Computed values

Q: What does DFT-r2SCAN give for BaGa2Si2 (Cmcm)?
A: The bulk modulus is 59 GPa.

Task: estimate the PET-OMat-S (machine-learned potential) result for VCo2Ga (Pm-3m).
Answer: bulk modulus 173 GPa

Q: What does DFT-r2SCAN give for Sr2RhPt3In4 (P-4m2)?
A: The bulk modulus is 90 GPa.

Q: What does DFT-r2SCAN give for HfTi5 (P-62m)?
A: The bulk modulus is 115 GPa.

Q: What does DFT-r2SCAN give for CaY2In3 (P4/mmm)?
A: The bulk modulus is 52 GPa.

Q: What does DFT-r2SCAN give for Ti4C3P (R-3m)?
A: The bulk modulus is 221 GPa.

Q: What does DFT-r2SCAN give for Ba8SrPt4 (C2/m)?
A: The bulk modulus is 19 GPa.

Task: estimate the DFT-r2SCAN result for Zr4Mn2In5 (P2/m).
Answer: bulk modulus 87 GPa